Computed values

r2SCAN+rVV10 run on Cd₅SrCl₁₂ (space group C2/m) finished: energy above hull = 31 meV/atom, cohesive energy = 3.00 eV/atom, density = 3.87 g/cm³